Computed values

Within r2SCAN meta-GGA, Hf4SnGeN2 (No. 187) is found to have a ħω_p of 5.70 eV, an rms band velocity at the Fermi level of 7.40 ×10⁵ m/s, a bulk resistivity × electron mean free path of 11.6 ×10⁻¹⁶ Ω m², a minimum unscreened plasma frequency of 3.31 eV, a plasma frequency along the direction where it is highest of 6.58 eV and a product of bulk resistivity and mean free path (ρ0λ) along the optimal axis of 8.90 ×10⁻¹⁶ Ω m². Within r2SCAN meta-GGA, Ni4Zn3Si (No. 123) is found to have a per-atom electron population of the occupied Ni(3d) states of 9.0, a Ni 3d-band center vs. EF (occupied states) of -2.19 eV, a per-atom electron population of the occupied Zn(3d) states of 10, a Zn 3d-band center vs. EF (occupied states) of -7.53 eV, a per-atom electron population of the occupied Si(3p) states of 3.1 and a Si 3p-band center vs. EF (occupied states) of -5.76 eV. InTi4S8 (F-43m) was studied in HSE06 hybrid DFT, where its maximum absolute local magnetic moment on Ti (atomic-sphere integration) equals 0.61 Bohr magnetons. RbAgMoO4 (No. 11) was studied in r2SCAN meta-GGA, where its density-of-states mass of conduction electrons equals 4.7 m_e, its 300 K effective density of conduction-band states NC equals 2.5e+20 cm⁻³, its energy separation between the two lowest conduction bands equals 0.34 eV, its effective mass of a hole (m*h) equals 8.7 m_e, its effective hole mass for density of states calculations equals 16 m_e and its effective density of states in the valence band at 300 K equals 1.5e+21 cm⁻³.